Simulation summary

| Compound | Method | Unrelaxed W$_{sep}$ [J m⁻²] | Interface distance d [Å] | Contact work function [eV] | ΔE$_{vac}$ on adding the sheet [eV] |
|---|---|---|---|---|---|
| Pd (111)/1L-PtS$_{2}$ contact | r2SCAN+rVV10 | 1.725 | 2.119 | 5.386 | 0.045 |